Calculated properties

When CaSnN2 (R-3m) (T = 600 K) is calculated with r2SCAN, the median mean free path of heat carriers is 15 nm, the median group velocity v_g of the heat carriers is 3.8 km s⁻¹ and the thermal-conductivity-weighted median phonon lifetime is 3.8 ps. When La4Ir2Pt (I-42d) is calculated with r2SCAN, the ε_2 at 3 eV excluding the intraband (Drude) term is 19 and the ε_2 at 5 eV excluding the intraband (Drude) term is 9.0. When C12H12I3N2Sb (P-1) is calculated with r2SCAN+rVV10 shifted to the HSE06 gap, the n(589 nm) at 43° from the b axis is 2.02, the n(589 nm) at 12° from c is 2.15 and the index of refraction at 43° to the a-axis for a wavelength of 589 nm is 2.32. We ran r2SCAN on Ni6Cu2Zn (Fmmm) and found that its volumetric mass density is 9.185 g cm⁻³, its average nearest-neighbor distance ⟨d_NN⟩ is 2.443 Å, its unit-cell edge length a is 3.527 Å, its cell length b is 10.56 Å, its unit cell dimension c is 10.57 Å and its ⟨d_NN⟩ (Ni site, 12-fold coordination) is 2.481 Å.